1. BaCO$_3$ (P6$_3$mc, No. 186): PBE net moment 0.00 μB/formula unit
2. ScHfMn4 (F-43m): PBEsol (remark: other calculations of this phase find no net moment) total magnetic moment per formula unit 1.79 μB
3. SnSiFe6Ge4 (P6/mmm): PBEsol (remark: another spin order may be lower) magnetic moment per formula unit 7.29 μB
4. MnFe3Pt12 (Im-3m): r²SCAN (remark: not the ground state) magnetic moment per formula unit 19.12 μB
5. ZrRh$_4$Al$_8$ (I4/mmm, No. 139): PBE total spin moment 0.00 μB per formula unit
6. HgIn4Te2Se (Cm): r²SCAN+rVV10 magnetic moment 0.00 μB per formula unit
7. NbWC$_2$ (P6$_3$/mmc, No. 194): r²SCAN magnetic moment per formula unit 0.00 μB
8. MnNiSi (Pnma, No. 62): PBEsol net magnetic moment 2.69 μB/formula unit